According to DFT-r2SCAN, orthorhombic SrRu2C2 [#70] has a resistivity times mean free path along worst axis of 55.3 ×10⁻¹⁶ Ω m².

At the PBEsol+DMFT at 600 K with a fixed double counting level, V3WFe8Ga4 [Pm-3m] (double counting: fixed, bands: pbesol, kelvin: 600) shows a magnetic ions' share of the states at the poorer edge of the gap by DMFT, taken as 0 if there is no gap or a wide band sets it of 0.00 % and a mean lasting moment of the Fe atoms by DMFT of 0.38 μB.

According to HSE06 + spin-orbit coupling, the junction between In0.625Ga0.375As0.3125Sb0.6875 and In0.125Al0.875As0.125Sb0.875, pseudomorphic on InAs(001) has an electron barrier from the first layer into the second of 0.859 eV, a hole barrier from the first layer into the second of 0.359 eV, a calculated first layer's gap of 0.191 eV and a calculated second layer's gap of 1.408 eV.

At the PBEsol+DMFT level, rock-salt NbC [Fm-3m] shows a largest lasting moment of a d shell in the paramagnet of 0.060 μB, a largest instantaneous moment of a d shell of 1.654 μB and a mass enhancement of the quasiparticles of 1.058.

According to DFT-r2SCAN, monoclinic Mg4CuIn [#15] has a volume of 20.7 Å³ per atom.

According to r²SCAN + spin-orbit coupling, conduction-band electrons in tetragonal AgGaGeSe4 [#82] has a highest power factor over relaxation time (300 K) of 8.9 ×10¹⁰ W/(m K² s), a highest power factor over relaxation time (600 K) of 21 ×10¹⁰ W/(m K² s) and a highest power factor over relaxation time (900 K) of 29 ×10¹⁰ W/(m K² s).

According to an optimally tuned hybrid (PBE-based), orthorhombic Zn3WN4 [#31] has a tuned share of exact exchange at short range of 17.1 % and a spread of the Wannier function that it's tuned on of 1.71 Å².

According to DFT-PBEsol, ZrFe2Ga [Fm-3m] has an energy of formation of -0.30 eV per atom.

At the r²SCAN + spin-orbit coupling level, tetragonal MgCrRh6 [#123] shows a magnetic anisotropy constant of -0.19 MJ/m³ and a magnetic anisotropy energy of -0.13 meV per magnetic atom.

At the r²SCAN+rVV10 level, SmYbSe3 [Cmcm] shows a permittivity at 633 nm (ε1) of 7.5 and a permittivity at 633 nm (ε2) of 1.6.

According to DFT-r2SCAN, cubic Ta24NbW7 [#225] has a volume of 17.5 Å³ per atom.

According to DFT-r2SCAN, Sn5Ge3Si2 [R3m] has a density of states within about 0.2 eV of the Fermi level of 0.097 states/eV per atom.

According to DFT-r2SCAN, CuInO(PO4) [Pnma] has a mean phonon frequency (Cu) of 206 cm-1, a mean phonon frequency (In) of 171 cm-1, a mean phonon frequency (P) of 643 cm-1 and a mean phonon frequency (O) of 497 cm-1.

At the r²SCAN + spin-orbit coupling level, conduction-band electrons in cubic TaTc [#221] (remark: The undoped crystal's own electrons and holes change the coefficient by 10 μV/K or more up to 10²¹ per cm³ at 300 K, up to 10²¹ at 600 K and up to 10²¹ at 900 K, and the second set's often at heavier doping and lower temperature too. Those values, of which some even have their sign reversed, hang on the overlap, and on giving electrons and holes the same relaxation time. HSE06 gives these bands no gap) shows a Seebeck coefficient at 300 K (doping 1e+18 per cm³) of 3 μV/K, a Seebeck coefficient at 300 K (doping 1e+19 per cm³) of 3 μV/K, a Seebeck coefficient at 300 K (doping 1e+20 per cm³) of 3 μV/K and a Seebeck coefficient at 300 K (doping 1e+21 per cm³) of 2 μV/K.

At the DFT-HSE06 level, triclinic GdSc5TeO12 [#1] shows a largest spin moment on one atom of 6.905 μB and an energy of mixing from Gd6TeO12 and Sc6TeO12 in the R-3 structure of 16.68 meV/atom.

At the SOGGA level, In3Al2P2Sb3 [R3m] (+2.4% uniaxial strain along [1-100], other dimensions held) shows an energy relative to the unstrained cell of 4.416 meV/atom and a uniaxial stress, positive in tension of 2.148 GPa.